Simulation summary

Ba2Po5Te (P4/mmm) was studied in r2SCAN meta-GGA, where its density equals 7.18 g/cm³, its energy above competing phases equals 167 meV/atom, its cohesive energy equals 3.00 eV/atom and its states at Fermi level equals 0.34 per eV per atom.